tetragonal CuAl3P2Se2 [P-4m2], absolute temperature 300 K by r2SCAN => cubic anharmonic force as a percentage of the harmonic force at classical thermal displacements 18, Γ_4ph as a percentage of Γ_total for heat-carrying phonons 13, coherence contribution to lattice thermal conductivity in percent 1
orthorhombic CuNi3O4 [Cmmm], absolute temperature 300 K by r2SCAN+U => cubic anharmonic force as a percentage of the harmonic force at classical thermal displacements 18, Γ_4ph as a percentage of Γ_total for heat-carrying phonons 13, coherence contribution to lattice thermal conductivity in percent 3
cubic Tb3Cu3Sb4 [I-43d], absolute temperature 300 K by r2SCAN => cubic anharmonic force as a percentage of the harmonic force at classical thermal displacements 17, Γ_4ph as a percentage of Γ_total for heat-carrying phonons 4, coherence contribution to lattice thermal conductivity in percent 9
trigonal K2Sn2Si2O7 [P-3m1], absolute temperature 300 K by r2SCAN => cubic anharmonic force as a percentage of the harmonic force at classical thermal displacements 16, Γ_4ph as a percentage of Γ_total for heat-carrying phonons 14, coherence contribution to lattice thermal conductivity in percent 6
orthorhombic rubidium dysprosium sulfate [Pnna], absolute temperature 300 K by r2SCAN => cubic anharmonic force as a percentage of the harmonic force at classical thermal displacements 14, Γ_4ph as a percentage of Γ_total for heat-carrying phonons 10, coherence contribution to lattice thermal conductivity in percent 14
triclinic copper(II) phosphate [P-1], absolute temperature 300 K by r2SCAN => cubic anharmonic force as a percentage of the harmonic force at classical thermal displacements 15, Γ_4ph as a percentage of Γ_total for heat-carrying phonons 16, coherence contribution to lattice thermal conductivity in percent 6
D019 MoRh3, absolute temperature 600 K by r2SCAN => cubic anharmonic force as a percentage of the harmonic force at classical thermal displacements 20, Γ_4ph as a percentage of Γ_total for heat-carrying phonons 25, coherence contribution to lattice thermal conductivity in percent 4
olivine-type Mg2SiSe4, absolute temperature 600 K by r2SCAN => cubic anharmonic force as a percentage of the harmonic force at classical thermal displacements 25, Γ_4ph as a percentage of Γ_total for heat-carrying phonons 12, coherence contribution to lattice thermal conductivity in percent 20
cubic ZnSc2S4 [Fd-3m], absolute temperature 300 K by r2SCAN => cubic anharmonic force as a percentage of the harmonic force at classical thermal displacements 19, Γ_4ph as a percentage of Γ_total for heat-carrying phonons 6, coherence contribution to lattice thermal conductivity in percent 4
hexagonal nickel dioxide [P63mc], absolute temperature 300 K by r2SCAN+U+rVV10 => cubic anharmonic force as a percentage of the harmonic force at classical thermal displacements 11, Γ_4ph as a percentage of Γ_total for heat-carrying phonons 4, coherence contribution to lattice thermal conductivity in percent 0.00
monoclinic ordered Ga0.75Al0.25N [Cm], absolute temperature 300 K by r2SCAN => cubic anharmonic force as a percentage of the harmonic force at classical thermal displacements 14, Γ_4ph as a percentage of Γ_total for heat-carrying phonons 3, coherence contribution to lattice thermal conductivity in percent 0.00
monoclinic AgMg3(CO3)4 [C2], absolute temperature 300 K by r2SCAN => cubic anharmonic force as a percentage of the harmonic force at classical thermal displacements 13, Γ_4ph as a percentage of Γ_total for heat-carrying phonons 11, coherence contribution to lattice thermal conductivity in percent 14
Sr2NiTeO6 [P21/c], at 600 K by r2SCAN+U => cubic anharmonic force as a percentage of the harmonic force at classical thermal displacements 21, Γ_4ph as a percentage of Γ_total for heat-carrying phonons 28, coherence contribution to lattice thermal conductivity in percent 40
rhombohedral RuSiP3O11 [R-3c], absolute temperature 300 K by r2SCAN => cubic anharmonic force as a percentage of the harmonic force at classical thermal displacements 13, Γ_4ph as a percentage of Γ_total for heat-carrying phonons 15, coherence contribution to lattice thermal conductivity in percent 12
rhombohedral ZnMnCr2O6 [R3], absolute temperature 600 K by r2SCAN+U => cubic anharmonic force as a percentage of the harmonic force at classical thermal displacements 19, Γ_4ph as a percentage of Γ_total for heat-carrying phonons 12, coherence contribution to lattice thermal conductivity in percent 7
monoclinic Na2PdP2O7 [C2/c], absolute temperature 300 K by r2SCAN => cubic anharmonic force as a percentage of the harmonic force at classical thermal displacements 14, Γ_4ph as a percentage of Γ_total for heat-carrying phonons 18, coherence contribution to lattice thermal conductivity in percent 17